Computed values

Task: estimate the r²SCAN result for Ga4LaPd2 (space group No. 62).
Answer: nearest-neighbour bond length d(Pd–Ga) 2.47 angstrom and nearest-neighbour bond length d(La–Ga) 3.20 angstrom

Q: What does r²SCAN+rVV10 with dielectric-dependent hybrid r²SCAN band edges give for hexagonal GaN(10-10) on a SiC(111)B [F-43m] substrate (remark: this method missed its lab check)?
A: The valence band lineup (GaN measured from SiC) is -1.02 eV and the conduction band lineup (GaN measured from SiC) is 0.08 eV.
Experimentally, the interface of SiC with GaN has a valence band offset of 1.02 eV (in size, on 6H-SiC, type-II) and a conduction band offset of 0.62 eV (in size, on 6H-SiC, type-II).

Task: estimate the r²SCAN result for Au6Mg5Ti (space group No. 71).
Answer: density of states at the Fermi level with spin-orbit coupling 0.41 per eV per atom

Q: What does r²SCAN give for LiBaYS3 (space group Cmcm)?
A: The G-modulus is 29.2 GPa, the elastic modulus is 74.0 GPa, the Poisson ratio (ν) is 0.27, the ρ is 3.84 g cm⁻³, the bulk modulus (K) is 51.9 GPa and the universal anisotropy index (5G_V/GR + KV/KR − 6) is 1.2.

Task: estimate the r²SCAN+rVV10 result for C15H13ClN2O (space group No. 4).
Answer: mean Bader effective charge QB of C 0.16 e, mean Bader effective charge QB of H 0.13 e, mean Bader effective charge QB of O -1.26 e, mean Bader effective charge QB of N -1.31 e and mean Bader effective charge QB of Cl -0.26 e

Task: estimate the r²SCAN+rVV10 result for Ag5I4Cl (space group R3m).
Answer: me* (∥ ab) 0.27 m_e and electron effective mass along the c axis 0.24 m_e

Q: What does HSE06 give for the (001) facet of HfO4Sn (space group No. 13) (10.5 Å film)?
A: The surface energy per unit area is 1.57 J/m².

Task: estimate the r²SCAN+U result for Co3NiO8Pb (space group No. 12).
Answer: second-order elastic constant C44 44.7 GPa, second-order elastic constant C55 58.5 GPa, second-order elastic constant C66 85.7 GPa, second-order elastic constant C15 9.2 GPa, second-order elastic constant C25 -9.1 GPa and second-order elastic constant C35 1.3 GPa